First-principles data

r2SCAN+D4 run on LiI3 (P42/mcm) finished: unit cell volume = 376.2 Å³, number of formula units Z = 2
PBEsol run on Ag2HgSnS2Se2 (Amm2) finished: unit cell volume = 818.3 Å³, number of formula units Z = 4
r2SCAN run on hexagonal Zr5Ga4 (#193) finished: unit cell volume (18 atoms) = 349.4 Å³
r2SCAN+U+rVV10 run on lawrencite (ferrous chloride) (#166) finished: unit cell volume (hexagonal axes) = 194.5 Å³, number of formula units Z = 3
PBEsol run on Ga5AlNP5 (Cm) finished: unit cell volume (Z = 2) = 445.5 Å³
revPBE run on TaVN2 (Pmm2) finished: unit cell volume (4 atoms) = 39.97 Å³
PET-OMat-S (machine-learned potential) run on tetragonal BaSrSi4 (#119) finished: unit cell volume = 292.8 Å³, number of formula units Z = 2
PBEsol run on rhombohedral NaAgClBr (#160) finished: unit cell volume (hexagonal axes, Z = 3) = 273.1 Å³
r2SCAN run on Ga2AlAs2Sb (P3m1) finished: unit cell volume (Z = 1) = 149.1 Å³
rev-vdW-DF2 run on trigonal YZr2N3 (#164) finished: unit cell volume (6 atoms) = 76.17 Å³, volume per atom = 12.70 Å³
PBEsol run on cubic Pb3SiGe4 (#215) finished: unit cell volume = 228.3 Å³, number of atoms in the cell = 8, volume per atom = 28.53 Å³
r2SCAN+rVV10 run on V6SiAs (F4132) finished: unit cell volume = 821.8 Å³, number of atoms in the cell = 64, volume per atom = 12.84 Å³
LDA run on FeB-type hafnium monosilicide (#62) finished: unit cell volume = 131.0 Å³, number of formula units Z = 4, volume per atom = 16.37 Å³
PBEsol run on cubic NbNiSi (#216) finished: unit cell volume = 177.0 Å³, number of formula units Z = 4
RPBE run on trigonal PbZnSe2 (#156) finished: unit cell volume = 132.5 Å³, number of formula units Z = 1
rVV10 run on tetragonal MgAuPd2 (#123) finished: unit cell volume (4 atoms) = 66.65 Å³